{"compound": "monoclinic Zn2V3O8", "space_group": "C2/m, monoclinic", "method": "r2SCAN+U", "vibrational entropy (50 K) [J/(mol K)]": 13, "vibrational entropy (100 K) [J/(mol K)]": 53, "vibrational entropy (200 K) [J/(mol K)]": 150, "vibrational entropy (298 K) [J/(mol K)]": 237, "vibrational entropy (600 K) [J/(mol K)]": 429, "vibrational entropy (1000 K) [J/(mol K)]": 586}
{"compound": "tetragonal Zr4RhZn", "space_group": "P4/mmm, tetragonal", "method": "r2SCAN", "vibrational entropy (50 K) [J/(mol K)]": 24.6, "vibrational entropy (100 K) [J/(mol K)]": 80.4, "vibrational entropy (200 K) [J/(mol K)]": 166.2, "vibrational entropy (298 K) [J/(mol K)]": 222.6, "vibrational entropy (600 K) [J/(mol K)]": 324.6, "vibrational entropy (1000 K) [J/(mol K)]": 400.8}
{"compound": "epsilon-W2C", "method": "r2SCAN", "vibrational entropy (50 K) [J/(mol K)]": 7.8, "vibrational entropy (100 K) [J/(mol K)]": 27.3, "vibrational entropy (200 K) [J/(mol K)]": 57.6, "vibrational entropy (298 K) [J/(mol K)]": 79.8, "vibrational entropy (600 K) [J/(mol K)]": 125.1, "vibrational entropy (1000 K) [J/(mol K)]": 161.7, "experiment": "W2C (phase not stated): standard entropy 19.113 cal/(mol K) (298 K)"}
{"compound": "tetragonal TbIr2Ge2", "space_group": "P4/nmm, tetragonal", "method": "r2SCAN", "vibrational entropy (50 K) [J/(mol K)]": 27.0, "vibrational entropy (100 K) [J/(mol K)]": 73.0, "vibrational entropy (200 K) [J/(mol K)]": 143.0, "vibrational entropy (298 K) [J/(mol K)]": 189.0, "vibrational entropy (600 K) [J/(mol K)]": 274.0, "vibrational entropy (1000 K) [J/(mol K)]": 337.0}
{"compound": "Ag2HgSiS4", "space_group": "I-42m", "method": "r2SCAN", "vibrational entropy (50 K) [J/(mol K)]": 68.0, "vibrational entropy (100 K) [J/(mol K)]": 132.0, "vibrational entropy (200 K) [J/(mol K)]": 228.8, "vibrational entropy (298 K) [J/(mol K)]": 297.6, "vibrational entropy (600 K) [J/(mol K)]": 428.8, "vibrational entropy (1000 K) [J/(mol K)]": 528.8}
{"compound": "orthorhombic Y3GaO6", "space_group": "Cmc21, orthorhombic", "method": "r2SCAN", "vibrational entropy (50 K) [J/(mol K)]": 9, "vibrational entropy (100 K) [J/(mol K)]": 43, "vibrational entropy (200 K) [J/(mol K)]": 124, "vibrational entropy (298 K) [J/(mol K)]": 195, "vibrational entropy (600 K) [J/(mol K)]": 347, "vibrational entropy (1000 K) [J/(mol K)]": 469}
{"compound": "tetragonal MgPd5P", "space_group": "P4/mmm, tetragonal", "method": "r2SCAN", "vibrational entropy (50 K) [J/(mol K)]": 21.0, "vibrational entropy (100 K) [J/(mol K)]": 74.2, "vibrational entropy (200 K) [J/(mol K)]": 165.2, "vibrational entropy (298 K) [J/(mol K)]": 228.2, "vibrational entropy (600 K) [J/(mol K)]": 345.8, "vibrational entropy (1000 K) [J/(mol K)]": 434.0}
{"compound": "Zr(HPO4)2", "space_group": "I41cd", "method": "r2SCAN", "vibrational entropy (50 K) [J/(mol K)]": 22, "vibrational entropy (100 K) [J/(mol K)]": 64, "vibrational entropy (200 K) [J/(mol K)]": 144, "vibrational entropy (298 K) [J/(mol K)]": 213, "vibrational entropy (600 K) [J/(mol K)]": 373, "vibrational entropy (1000 K) [J/(mol K)]": 515}
{"compound": "hexagonal Rb6MgS4", "space_group": "P63mc, hexagonal", "method": "r2SCAN+rVV10", "vibrational entropy (50 K) [J/(mol K)]": 82, "vibrational entropy (100 K) [J/(mol K)]": 199, "vibrational entropy (200 K) [J/(mol K)]": 359, "vibrational entropy (298 K) [J/(mol K)]": 462, "vibrational entropy (600 K) [J/(mol K)]": 649, "vibrational entropy (1000 K) [J/(mol K)]": 789}
{"compound": "hexagonal Rb2MnF6", "space_group": "P63mc, hexagonal", "method": "r2SCAN+U", "vibrational entropy (50 K) [J/(mol K)]": 38.7, "vibrational entropy (100 K) [J/(mol K)]": 99.0, "vibrational entropy (200 K) [J/(mol K)]": 194.4, "vibrational entropy (298 K) [J/(mol K)]": 265.5, "vibrational entropy (600 K) [J/(mol K)]": 407.7, "vibrational entropy (1000 K) [J/(mol K)]": 518.4}
{"compound": "Zn2VO3(PO4)", "space_group": "Cm", "method": "r2SCAN", "vibrational entropy (50 K) [J/(mol K)]": 19, "vibrational entropy (100 K) [J/(mol K)]": 59, "vibrational entropy (200 K) [J/(mol K)]": 143, "vibrational entropy (298 K) [J/(mol K)]": 212, "vibrational entropy (600 K) [J/(mol K)]": 367, "vibrational entropy (1000 K) [J/(mol K)]": 497}
{"compound": "cubic Ba4CuSb3O12", "space_group": "Im-3m, cubic", "method": "r2SCAN", "vibrational entropy (50 K) [J/(mol K)]": 44, "vibrational entropy (100 K) [J/(mol K)]": 150, "vibrational entropy (200 K) [J/(mol K)]": 350, "vibrational entropy (298 K) [J/(mol K)]": 506, "vibrational entropy (600 K) [J/(mol K)]": 822, "vibrational entropy (1000 K) [J/(mol K)]": 1068}
{"compound": "monoclinic Na3LiZnTeO6", "space_group": "C2, monoclinic", "method": "r2SCAN", "vibrational entropy (50 K) [J/(mol K)]": 10, "vibrational entropy (100 K) [J/(mol K)]": 48, "vibrational entropy (200 K) [J/(mol K)]": 146, "vibrational entropy (298 K) [J/(mol K)]": 232, "vibrational entropy (600 K) [J/(mol K)]": 415, "vibrational entropy (1000 K) [J/(mol K)]": 562}
{"compound": "monoclinic PrB3O6", "space_group": "C2/c, monoclinic", "method": "r2SCAN", "vibrational entropy (50 K) [J/(mol K)]": 7, "vibrational entropy (100 K) [J/(mol K)]": 31, "vibrational entropy (200 K) [J/(mol K)]": 85, "vibrational entropy (298 K) [J/(mol K)]": 134, "vibrational entropy (600 K) [J/(mol K)]": 256, "vibrational entropy (1000 K) [J/(mol K)]": 367}
{"compound": "orthorhombic perovskite ScCrO3", "method": "r2SCAN+U", "vibrational entropy (50 K) [J/(mol K)]": 2.5, "vibrational entropy (100 K) [J/(mol K)]": 13.0, "vibrational entropy (200 K) [J/(mol K)]": 46.0, "vibrational entropy (298 K) [J/(mol K)]": 78.0, "vibrational entropy (600 K) [J/(mol K)]": 151.0, "vibrational entropy (1000 K) [J/(mol K)]": 211.5}
{"compound": "rhombohedral Cu3VSeS3", "space_group": "R3m, rhombohedral", "method": "r2SCAN", "vibrational entropy (50 K) [J/(mol K)]": 24.8, "vibrational entropy (100 K) [J/(mol K)]": 74.4, "vibrational entropy (200 K) [J/(mol K)]": 165.6, "vibrational entropy (298 K) [J/(mol K)]": 232.8, "vibrational entropy (600 K) [J/(mol K)]": 364.0, "vibrational entropy (1000 K) [J/(mol K)]": 464.0}
{"compound": "ilmenite-type LiAsO3", "method": "r2SCAN", "vibrational entropy (50 K) [J/(mol K)]": 2.5, "vibrational entropy (100 K) [J/(mol K)]": 11.0, "vibrational entropy (200 K) [J/(mol K)]": 39.0, "vibrational entropy (298 K) [J/(mol K)]": 68.5, "vibrational entropy (600 K) [J/(mol K)]": 139.0, "vibrational entropy (1000 K) [J/(mol K)]": 198.5}
{"compound": "SrAs2S4", "space_group": "P1", "method": "r2SCAN+rVV10", "vibrational entropy (50 K) [J/(mol K)]": 35.0, "vibrational entropy (100 K) [J/(mol K)]": 89.6, "vibrational entropy (200 K) [J/(mol K)]": 177.8, "vibrational entropy (298 K) [J/(mol K)]": 239.4, "vibrational entropy (600 K) [J/(mol K)]": 355.6, "vibrational entropy (1000 K) [J/(mol K)]": 443.8}
{"compound": "cubic Cs2CoF6", "space_group": "Fm-3m, cubic", "method": "r2SCAN+U", "vibrational entropy (50 K) [J/(mol K)]": 50.4, "vibrational entropy (100 K) [J/(mol K)]": 113.4, "vibrational entropy (200 K) [J/(mol K)]": 208.8, "vibrational entropy (298 K) [J/(mol K)]": 279.9, "vibrational entropy (600 K) [J/(mol K)]": 422.1, "vibrational entropy (1000 K) [J/(mol K)]": 533.7}
{"compound": "orthorhombic Ag2GeSeS2", "space_group": "Cmc21, orthorhombic", "method": "r2SCAN", "vibrational entropy (50 K) [J/(mol K)]": 53.4, "vibrational entropy (100 K) [J/(mol K)]": 108.0, "vibrational entropy (200 K) [J/(mol K)]": 187.8, "vibrational entropy (298 K) [J/(mol K)]": 241.8, "vibrational entropy (600 K) [J/(mol K)]": 342.6, "vibrational entropy (1000 K) [J/(mol K)]": 418.2}
{"compound": "rhombohedral Sr3LaNb3O12", "space_group": "R3, rhombohedral", "method": "r2SCAN", "vibrational entropy (50 K) [J/(mol K)]": 34, "vibrational entropy (100 K) [J/(mol K)]": 122, "vibrational entropy (200 K) [J/(mol K)]": 293, "vibrational entropy (298 K) [J/(mol K)]": 431, "vibrational entropy (600 K) [J/(mol K)]": 722, "vibrational entropy (1000 K) [J/(mol K)]": 954}
{"compound": "tetragonal Ti2Bi", "space_group": "I4/mmm, tetragonal", "method": "r2SCAN", "vibrational entropy (50 K) [J/(mol K)]": 12.6, "vibrational entropy (100 K) [J/(mol K)]": 38.7, "vibrational entropy (200 K) [J/(mol K)]": 79.8, "vibrational entropy (298 K) [J/(mol K)]": 107.4, "vibrational entropy (600 K) [J/(mol K)]": 158.4, "vibrational entropy (1000 K) [J/(mol K)]": 196.2}
{"compound": "MoSBr", "space_group": "F-43m", "method": "r2SCAN", "vibrational entropy (50 K) [J/(mol K)]": 6.9, "vibrational entropy (100 K) [J/(mol K)]": 24.9, "vibrational entropy (200 K) [J/(mol K)]": 58.2, "vibrational entropy (298 K) [J/(mol K)]": 83.4, "vibrational entropy (600 K) [J/(mol K)]": 132.0, "vibrational entropy (1000 K) [J/(mol K)]": 169.5}
{"compound": "monoclinic C7H5Br2O2Re", "space_group": "P21/m, monoclinic", "method": "r2SCAN+rVV10", "vibrational entropy (50 K) [J/(mol K)]": 53, "vibrational entropy (100 K) [J/(mol K)]": 117, "vibrational entropy (200 K) [J/(mol K)]": 214, "vibrational entropy (298 K) [J/(mol K)]": 289, "vibrational entropy (600 K) [J/(mol K)]": 468, "vibrational entropy (1000 K) [J/(mol K)]": 636}